Simulation summary

PBEsol gives FePdS2 (space group P-6m2) (P = 16 GPa) a mean Fermi velocity ⟨vF⟩ of 2.761 10⁵ m/s.
r2SCAN gives Ni2GeSb (space group P-6m2) a mean Fermi velocity ⟨vF⟩ of 6.521 10⁵ m/s, an intraband plasma frequency ωp (isotropic average) of 6.489 eV, an intraband plasma energy for polarisation parallel to the basal plane of 6.797 eV, a Drude plasma frequency for light polarized along c of 5.823 eV, a ρ0λ averaged over transport directions of 8.783 10⁻¹⁶ Ω m² and an ab-plane ρ × λ of 7.984 10⁻¹⁶ Ω m².